Q: What does PET-OMat-S (machine-learned potential) give for MgCaNH in Imma, no. 74?
A: The cell volume (16 atoms) is 219.5 Å³.

Task: estimate the DFT (r2SCAN) result for AlZnCu$_4$Zr$_2$ in P$\bar{3}$m1, no. 164.
Answer: cell volume V 121.3 Å³, number of formula units Z 1 and volume per atom 15.17 Å³

Task: estimate the r2SCAN+rVV10 result for Ag$_2$RbCs$_3$Sb$_2$ in Pm, no. 6.
Answer: unit-cell volume 319.0 Å³ and number of formula units Z 1

Task: estimate the SevenNet-l3i5 (machine-learned potential) result for Zn$_2$Be$_2$CdSe$_5$ in R3m, no. 160.
Answer: volume of the unit cell (hexagonal axes, 30 atoms) 669.1 Å³ and volume per atom 22.30 Å³

Task: estimate the DFT-PBEsol result for MgCd2ZnTe4 in Pm.
Answer: unit cell volume 259.1 Å³, number of formula units Z 1 and volume per atom 32.39 Å³

Task: estimate the DFT (r2SCAN) result for BeRh in Pm$\bar{3}$m, no. 221.
Answer: volume of the conventional unit cell (2 atoms) 21.16 Å³ and volume per atom 10.58 Å³

Task: estimate the WC result for WCo in Pm$\bar{3}$m, no. 221 (remark: not the ground state).
Answer: unit cell volume (Z = 1) 26.48 Å³ and volume per atom 13.24 Å³

Task: estimate the r2SCAN+rVV10 result for Sc$_2$At$_3$ in C2/m, no. 12.
Answer: volume of the conventional unit cell 732.4 Å³, number of atoms in the cell 20 and volume per atom 36.62 Å³

Task: estimate the r2SCAN+rVV10 result for ReCs$_2$Se$_4$ in Pnma, no. 62.
Answer: volume of the conventional unit cell (28 atoms) 985.0 Å³

Q: What does DFT (r2SCAN) give for Ag<sub>2</sub>BeSiO<sub>4</sub> in No. 7?
A: The volume of the conventional unit cell (Z = 2) is 179.2 Å³ and the volume per atom is 11.20 Å³.

Q: What does DFT (r2SCAN) give for Ge$_2$Si$_2$OS$_7$ in I4$_1$/a, no. 88?
A: The conventional cell volume is 2341 Å³ and the number of formula units Z is 8.

Q: What does SevenNet-l3i5 (machine-learned potential) give for InTiMgC in P$\bar{6}$m2, no. 187?
A: The unit-cell volume (8 atoms) is 133.0 Å³.